DFT results

With r2SCAN+rVV10, we obtain for BaCaN [R3m] an interband ε2 (3 eV) of 8.2 and an interband ε2 (5 eV) of 4.1.

Calculations on Ta8Co [I4/mmm] with r²SCAN yield an interband ε2 (0.5 eV) of 128, an interband ε2 (0.75 eV) of 66, an interband ε2 (1 eV) of 41, an interband ε2 (1.25 eV) of 29, an interband ε2 (1.5 eV) of 24 and an interband ε2 (2 eV) of 23.

Calculations on monoclinic HfSnSe₄ [#12] with r2SCAN+rVV10 yield an interband ε2 (3 eV) of 5.1 and an interband ε2 (5 eV) of 9.6.

With r²SCAN, we obtain for cubic ZrRhPdGa [#216] an interband ε2 (0.5 eV) of 65, an interband ε2 (0.75 eV) of 37, an interband ε2 (1 eV) of 36, an interband ε2 (1.25 eV) of 18, an interband ε2 (1.5 eV) of 9.5 and an interband ε2 (2 eV) of 11.